Simulation summary

r2SCAN meta-GGA predicts that Pb2MgWO6 (No. 31) has a calculated density of 9.17 g/cm³, a decomposition energy (negative if stable) of -4 meV per atom and a cohesive energy Ec of 5.34 eV per atom. When Pb2MgWO6 (C2221) is measured, the density is 9190 kg/m³. r²SCAN+rVV10 gives BrF5 (No. 36) a calculated density of 3.39 g/cm³, a decomposition energy (negative if stable) of 6 meV per atom and a cohesive energy Ec of 2.02 eV per atom. In experiments on it, the density is 3.09 g/cm³ (212 K). r2SCAN meta-GGA predicts that Sr3Cu5O10 (No. 2) has a calculated density of 4.96 g/cm³, a decomposition energy (negative if stable) of 9 meV per atom, a cohesive energy Ec of 4.52 eV per atom and an electronic DOS g(EF) of 0.10 per eV per atom. r2SCAN meta-GGA predicts that Fe2NbVO6 (No. 146) has a calculated density of 5.52 g/cm³ and a cohesive energy Ec of 5.97 eV per atom. r2SCAN meta-GGA predicts that CaCo2B2 (No. 62) has a calculated density of 4.82 g/cm³, a decomposition energy (negative if stable) of 151 meV per atom, a cohesive energy Ec of 4.98 eV per atom and an electronic DOS g(EF) of 0.34 per eV per atom. r²SCAN+rVV10 predicts that Rb2NaYSb2 (No. 115) has a calculated density of 3.87 g/cm³, a decomposition energy (negative if stable) of 9 meV per atom and a cohesive energy Ec of 2.95 eV per atom. r²SCAN+rVV10 predicts that ZrBrCl (No. 12) has a calculated density of 4.75 g/cm³, a decomposition energy (negative if stable) of 17 meV per atom and a cohesive energy Ec of 4.68 eV per atom. r2SCAN meta-GGA predicts that BaSrTiO4 (No. 107) has a calculated density of 5.51 g/cm³, a decomposition energy (negative if stable) of 24 meV per atom and a cohesive energy Ec of 6.13 eV per atom. rev-vdW-DF2 gives Cd2OF2 (No. 15) a calculated density of 6.20 g/cm³. r2SCAN meta-GGA predicts that LaSBr (No. 14) has a calculated density of 4.62 g/cm³, a decomposition energy (negative if stable) of -15 meV per atom and a cohesive energy Ec of 5.18 eV per atom. In the lab, LaSBr (CeSI type, orthorhombic, Pbca) shows a density of 4.72 g/cm³ (X-ray density). r2SCAN meta-GGA predicts that Zr5Ir3N (P4/mmm) has a calculated density of 11.24 g/cm³, a decomposition energy (negative if stable) of 120 meV per atom, a cohesive energy Ec of 7.10 eV per atom and an electronic DOS g(EF) of 0.56 per eV per atom. vdW-DF-cx gives SbAs (No. 62) a calculated density of 6.34 g/cm³ and an electronic DOS g(EF) of 0.10 per eV per atom. Experimentally, SbAs (hexagonal, R-3m) has a density of 6 g/cm³ (298 K). r2SCAN meta-GGA predicts that Na2MnKrI4 (No. 121) has a calculated density of 3.29 g/cm³, a decomposition energy (negative if stable) of 76 meV per atom and a cohesive energy Ec of 2.28 eV per atom. r²SCAN+D3 gives PBr3Cl14 (R3) a calculated density of 2.52 g/cm³. r²SCAN+D4 predicts that TaXeF7 (P1) has a calculated density of 4.54 g/cm³. r²SCAN+rVV10 predicts that CuSe2Cl (No. 24) has a calculated density of 4.47 g/cm³, a decomposition energy (negative if stable) of 94 meV per atom and a cohesive energy Ec of 3.00 eV per atom. r2SCAN meta-GGA predicts that ThFe12 (Cmmm) has a calculated density of 8.22 g/cm³, a decomposition energy (negative if stable) of 204 meV per atom, a cohesive energy Ec of 4.56 eV per atom and an electronic DOS g(EF) of 0.78 per eV per atom. r2SCAN meta-GGA predicts that InTaO3 (No. 146) has a calculated density of 7.67 g/cm³, a decomposition energy (negative if stable) of 49 meV per atom and a cohesive energy Ec of 6.22 eV per atom. r²SCAN+D4 predicts that SiBr3 (C2/m) has a calculated density of 3.26 g/cm³ and a decomposition energy (negative if stable) of 4 meV per atom. GGA-PBE predicts that Y6RhTe2 (No. 189) has a calculated density of 6.08 g/cm³, a decomposition energy (negative if stable) of 7 meV per atom, a cohesive energy Ec of 4.80 eV per atom and an electronic DOS g(EF) of 1.10 per eV per atom. GGA-PBEsol gives Ta3TiC4 (No. 65) a calculated density of 12.39 g/cm³, an average nearest-neighbour interatomic distance of 2.196 Å, a lattice parameter along the a axis of 6.226 Å, a cell parameter along the b axis of 8.821 Å, a c lattice constant of 3.118 Å and an average nearest-neighbor distance at the 6-coordinate Ti site of 2.190 Å. r2SCAN meta-GGA gives ThSiO4 (I41/amd) a calculated density of 6.65 g/cm³, a decomposition energy (negative if stable) of -19 meV per atom and a cohesive energy Ec of 7.29 eV per atom. When ThSiO4 (I41/amd) is measured, the density is 6.7 g/cm³ (tetragonal, 298 K). r²SCAN+rVV10 gives CuInSnSe4 (No. 82) a calculated density of 5.52 g/cm³, a decomposition energy (negative if stable) of 14 meV per atom and a cohesive energy Ec of 3.49 eV per atom. In the lab, CuInSnSe4 (tetragonal) shows a density of 5.7 g/cm³ (experimental). GGA-PBEsol gives Nb7Si2O11 (No. 164) a calculated density of 6.60 g/cm³ and an electronic DOS g(EF) of 0.20 per eV per atom.